Calculated properties

Task: estimate the HSE result for a zinc vacancy (V_Zn) in Hg2CdZnS4 (I-42m).
Answer: transition level ε(4+/2+) measured from the VBM 0.41 eV, transition level ε(4+/2+) measured down from the CBM 0.95 eV, transition level ε(2+/0) measured from the VBM 0.67 eV, transition level ε(2+/0) measured down from the CBM 0.69 eV, transition level ε(0/2−) measured from the VBM 0.90 eV and transition level ε(0/2−) measured down from the CBM 0.47 eV

Q: What does r²SCAN + spin-orbit coupling give for n-type conduction in Cu6TaVS8 (P-4m2) (remark: The undoped crystal's own electrons and holes change the coefficient by 10 μV/K or more up to 10¹⁸ per cm³ at 900 K, and the second set's often at heavier doping and lower temperature too. Those values hang on the gap, and on giving electrons and holes the same relaxation time. r2SCAN usually makes a gap too narrow. HSE06 gives these bands a gap of 2.14 eV)?
A: The thermopower S with 1e+18 carriers/cm³ at 900 K is -580 uV/K, the thermopower S with 1e+19 carriers/cm³ at 900 K is -564 uV/K, the thermopower S with 1e+20 carriers/cm³ at 900 K is -368 uV/K and the thermopower S with 1e+21 carriers/cm³ at 900 K is -175 uV/K.